(0 0 1) lanthanum fluoride molybdate surface (space group C2/m), outermost layer O, subsurface Mo, from the bulk band edges / r2SCAN meta-GGA / surface EA 4.7 eV